Simulation summary

We ran DD-RSH-CAM on H in an interstitial position (H_i) in Li4SrP2 (R-3m) and found that its (+/−) charge transition level above the VBM is 1.06 eV and its (+/−) charge transition level below the CBM is 0.88 eV.

When Mg7Ga (P-6m2) is calculated with r2SCAN, the Ga-4s N(E_F) per eV per Ga atom is 0.072 and the Ga-4p N(E_F) per eV per Ga atom is 0.49.

When AuAg (P21/m) is calculated with SCAN+rVV10, the atomic volume is 16.9 Å3/atom.

When SeTe2 (P1) (-1% biaxial strain in the (001) plane) is calculated with LDA, the softest optical mode frequency at q = 0 (negative if unstable) is 52.92 1/cm.

We ran r2SCAN on silver indium sulfide (AgInS2) (R-3m) and found that its electron band mass is 0.36 mₑ.

When Co3Cu5 (Pmm2) is calculated with PBEsol+DMFT, the maximum PM-phase persistent d-shell moment is 0.974 Bohr magnetons, the maximum equal-time d-shell moment is 1.641 Bohr magnetons and the quasiparticle mass renormalization is 2.439.

When orthorhombic perovskite EuRhO3 is calculated with r2SCAN, the ΔH_f is -2.10 eV/atom.

We ran r2SCAN on CoPd8 (I4/mmm) and found that its mean ε2 over 800–2500 nm (interband only, no Drude term) is 47.

We ran r2SCAN on SrAg4In4 (I4/m) and found that its colour parameter L* is 89, its colour parameter a* is -2, its colour coordinate b* is -1 and its CIELAB chroma is 2.

When YAuSi (Immm) is calculated with r2SCAN, the 400–700 nm absorption cross section per volume of a sphere in water in the small-particle limit is 19 μm²/μm³ and the 700–1350 nm absorption cross section per volume of a sphere in water in the small-particle limit is 5.3 μm²/μm³.

We ran r2SCAN on Rh3AuB (R-3m) and found that its ΔH_f is -0.12 eV/atom.

When WMo2Cr (F-43m) is calculated with BEEF-vdW, the softest optical mode frequency at q = 0 (negative if unstable) is 181.6 1/cm.

We ran r2SCAN on CaSO4 (P6222) and found that its r.m.s. amplitude of thermal vibration of Ca along the c-axis at T = 298 K is 0.087 angstrom, its rms thermal displacement of Ca atoms normal to the c axis at 298 K is 0.095 angstrom, its r.m.s. amplitude of thermal vibration of S along the c-axis at T = 298 K is 0.073 angstrom, its rms thermal displacement of S atoms normal to the c axis at 298 K is 0.094 angstrom, its r.m.s. amplitude of thermal vibration of O along the c-axis at T = 298 K is 0.102 angstrom and its rms thermal displacement of O atoms normal to the c axis at 298 K is 0.121 angstrom.

We ran r2SCAN on BaCaZnS3 (Cmcm) and found that its electron Fröhlich parameter α_e is 1.96, its stabilisation energy of the electron polaron is 60 meV, its m*_pol (electron) is 0.71 mₑ, its Fröhlich polaron coupling constant for holes is 2.73, its hole polaron binding energy is 86 meV and its polaron effective mass m_p* (holes) is 1.9 mₑ.

We ran HSE06 on Rb3MnGa2O6(OH)4 (P2) and found that its theoretical band gap E_g is 1.73 eV.

We ran r2SCAN+rVV10 on Rb2MgNp2S6 (C2/m) and found that its atomic volume is 28.5 Å3/atom.